- Ga₅Si in C2/m: r²SCAN unit cell volume 453.4 Å³, number of atoms in the cell 24
- orthorhombic AlDyO₃: PBEsol unit cell volume (Z = 4) 202.9 Å³, volume per atom 10.15 Å³
- AgGa₅Gd₃ in R32: r²SCAN unit cell volume (hexagonal axes, Z = 3) 573.8 Å³
- AsO₃Y in P2₁/c: r²SCAN unit cell volume 267.0 Å³, number of atoms in the cell 20
- KRhTe₂ in P-3m1: PBEsol unit cell volume 110.0 Å³, number of formula units Z 1
- CuSnO3 in Ibca: r2SCANh unit cell volume 917.6 Å³, number of atoms in the cell 80
- cubic O₃SnSr: PBEsol unit cell volume (Z = 1) 66.95 Å³, volume per atom 13.39 Å³
- GeIn₂N₄Zn in Pm: r²SCAN unit cell volume (Z = 1) 108.6 Å³, volume per atom 13.57 Å³
- AgIn in P-6m2: PBEsol unit cell volume (Z = 1) 39.82 Å³
- MgO: optPBE-vdW unit cell volume 76.48 Å³, number of formula units Z 4
- AlGa₂P₄Sc in I2₁2₁2₁: PET-MAD-S 1.6 (machine-learned potential) unit cell volume (32 atoms) 698.3 Å³
- AlSi₂Zr₆ in P-62m: r²SCAN unit cell volume (Z = 1) 183.0 Å³, volume per atom 20.33 Å³
- CdO₃Pt in Cmcm: r²SCAN unit cell volume 227.0 Å³, number of formula units Z 4
- C₄H₇AsO₂S₂ in Fdd2: r2SCAN+rVV10 unit cell volume (256 atoms) 2668 Å³
- Ge₃HfO₈ in Immm: MACE-MPA-0 (machine-learned potential) unit cell volume 251.3 Å³, number of formula units Z 2, volume per atom 10.47 Å³
- Cu3TaNbO8 in P1: r²SCAN (remark: not the ground state) unit cell volume 149.9 Å³, number of formula units Z 1